Calculated properties

When Hf7TiO16 (space group P-1, triclinic) is calculated with DFT-r2SCAN, the elastic constant (C24) is 24.4 GPa, the elastic constant (C25) is -0.1 GPa, the elastic constant (C26) is 35.4 GPa, the elastic constant (C34) is 7.5 GPa, the elastic constant (C35) is 3.3 GPa and the elastic constant (C36) is 32.6 GPa.
We ran r2SCAN+U on Ni9O10 (space group P-1, triclinic) and found that its shear modulus is 98 GPa and its Young's modulus is 250 GPa.
We ran DFT-r2SCAN on LaY2Ir2PtZn3 (space group Amm2, orthorhombic) and found that its colour CIELAB (L*) is 79, its colour CIELAB (a*) is 3, its colour CIELAB (b*) is 2 and its colour CIELAB (C*) is 4.
When CeCmZr2O7 (space group Imma, orthorhombic) is calculated with DFT-HSE06, the theoretical least direct gap is 2.93 eV.
When Li2P2S6 (space group C2/m, monoclinic) is calculated with DFT-r2SCAN, the mean Bader basin volume (Li) is 4.1 Å³, the mean Bader basin volume (P) is 10.2 Å³ and the mean Bader basin volume (S) is 30.6 Å³.
We ran DFT-PBEsol on Ba2CdWO6 (space group I4/m, tetragonal) (at 6 GPa) and found that its lowest optical phonon at the zone centre (negative if imaginary) is 58.80 cm⁻¹.
When trirutile LiFe2F6 (space group P42/mnm, tetragonal) is calculated with r2SCAN+U, the bulk over shear modulus is 2.23, the longitudinal sound speed is 6.02 km/s, the transverse sound speed is 3.19 km/s, the mean sound speed is 3.56 km/s, the Debye temperature is 477 K and the minimum lattice thermal conductivity is 1.4 W/(m K).
When substitutional Pb on the Al site (site 2 of 2) in Ga3AlAs4 (space group R3m, rhombohedral) (1 in 6) is calculated with DFT (LDA) (remark: doubtful), the net spin moment of the cell is 0.350 μB and the largest spin moment on one atom is 0.071 μB.